Task: estimate the r2SCAN result for monoclinic C₃Ti₂V₂ (No. 12).
Answer: maximum ρλ over the transport axes 25.5 ×10⁻¹⁶ Ω m²